DFT results

Q: What does DFT (LDA) give for beta-PbLi?
A: The average DOS within approximately ±0.2 eV of the Fermi level is 0.327 states/eV per atom and the average Fermi velocity is 14.45 10⁵ m/s.

Q: What does DFT-r2SCAN give for NbRhGe in F-43m?
A: The calculated density is 8.51 g/cc and the cohesive energy of the solid is 5.91 eV atom⁻¹.